First-principles data

ScHf2N3 in Immm / r2SCAN / net magnetic moment: 0.00 μB per formula unit
BCoFe in Ima2 / PBE / net magnetic moment: 3.13 μB per formula unit
C32F48GePt3S16 in P-1 / r2SCAN+D4 / net magnetic moment: 0.00 μB per formula unit
FeCo3Ni3 in Cm / r2SCAN (remark: another spin order may be lower) / net magnetic moment: 10.35 μB per formula unit
LaBiSnS5 in I4/mmm / r2SCAN+rVV10 / net magnetic moment: 0.00 μB per formula unit
tin monosulfide in P-43m / r2SCAN+rVV10 / net magnetic moment: 0.00 μB per formula unit
Co4FeMnTi2 in P4mm / r2SCAN / net magnetic moment: 10.89 μB per formula unit
MoMnNi6 in P-6m2 / r2SCAN+rVV10 (remark: another spin order may be lower) / net magnetic moment: 5.17 μB per formula unit